Calculated properties

| Formula | Space group | Functional | Result |
|---|---|---|---|
| K2CoSi3O9 | #176 | r2SCAN+U | unit cell volume (30 atoms) 372.0 Å³ |
| In2PN | #115 | WC | cell volume 81.97 Å³; number of formula units Z 1 |
| PbS2 | #58 | WC | unit cell volume 165.2 Å³; number of atoms in the cell 6; volume per atom 27.54 Å³ |
| In2Ga2As3Sb | P3m1 | rev-vdW-DF2 | cell volume 222.2 Å³; number of formula units Z 1 |
| LiIrSi2O6 | C2/c | r²SCAN | unit cell volume (40 atoms) 424.0 Å³ |
| Cs3Mo6Se7 | Amm2 | r²SCAN | unit cell volume 1043 Å³; number of formula units Z 2 |
| GaAlS3 | #9 | PET-OMat-S (machine-learned potential) | cell volume 455.4 Å³; number of atoms in the cell 20 |
| GaAlP2 | P-4m2 | GFN1-xTB (tight binding) | volume of the unit cell 87.64 Å³; number of atoms in the cell 4; volume per atom 21.91 Å³ |
| GaAl2As3 | #119 | GFN1-xTB (tight binding) | volume of the unit cell (Z = 2) 269.2 Å³ |
| Al2Se5 | #9 | r2SCAN+D3(BJ) | volume of the unit cell 703.7 Å³; number of formula units Z 4; volume per atom 25.13 Å³ |
| NaBaFe3O6 | #206 | r2SCAN+U | volume of the unit cell (88 atoms) 1259 Å³ |
| AgHg2InS4 | #121 | r²SCAN | volume of the conventional unit cell 404.8 Å³; number of atoms in the cell 16 |
| Eu2Pd2In | #15 | r²SCAN | unit cell volume 482.6 Å³; number of formula units Z 4 |
| In2O3 | #62 | vdW-DF2 | volume of the conventional unit cell 276.1 Å³; number of atoms in the cell 20 |
| SrMg2N2 | #194 | HSE | cell volume 142.0 Å³; number of atoms in the cell 10 |
| Li2TaNbO6 | R3 | GGA-PBE | cell volume (hexagonal axes) 345.6 Å³; number of atoms in the cell 30; volume per atom 11.52 Å³ |
| Ta2Hf2GeSi | #99 | optB88-vdW | conventional cell volume 107.9 Å³; number of atoms in the cell 6; volume per atom 17.98 Å³ |
| Sc5MoN6 | C2/m | PET-OMat-S (machine-learned potential) | unit-cell volume 266.1 Å³; number of formula units Z 2; volume per atom 11.09 Å³ |
| Ta4RhSn | #97 | optB86b-vdW | cell volume 217.7 Å³; number of atoms in the cell 12 |
| RbGaH4 | #216 | HSE | volume of the unit cell 445.5 Å³; number of atoms in the cell 24 |
| Mn3Co | #225 | r²SCAN | volume of the conventional unit cell (Z = 4) 214.4 Å³ |
| GeSi3 | Cm | r²SCAN | unit-cell volume 344.6 Å³; number of formula units Z 4 |
| double perovskite Sr2CuTeO6 | - | r²SCAN | cell volume (20 atoms) 251.2 Å³ |
| Cs2H2TeSe | #1 | GGA-PBEsol | unit cell volume 211.8 Å³; number of formula units Z 1 |
| V2GaN | P63/mmc | r²SCAN | volume of the conventional unit cell 92.20 Å³; number of atoms in the cell 8; volume per atom 11.53 Å³ |
| V3TaRu2 | #123 | PET-OMAD-S (machine-learned potential) | unit cell volume (Z = 1) 82.65 Å³ |
| InGa2As3 | #21 | GGA-PBE | unit cell volume 617.8 Å³; number of formula units Z 4 |
| zinc blende AlP | - | GGA-PBE | unit-cell volume 166.9 Å³; number of formula units Z 4 |
| K3Au3As2 | R-3m | GGA-PBEsol | unit cell volume (hexagonal axes) 643.7 Å³; number of formula units Z 3 |
| Ag2Cu4Al | #160 | PET-OMat-S (machine-learned potential) | volume of the unit cell (hexagonal axes, 21 atoms) 298.0 Å³ |
| CuAu-ordered AlGaN2 | - | PBEsol+D3(BJ)-ATM | unit cell volume 43.06 Å³; number of atoms in the cell 4 |
| fergusonite YNbO4 | - | DFT-LDA | cell volume V (Z = 4) 278.3 Å³; volume per atom 11.60 Å³ |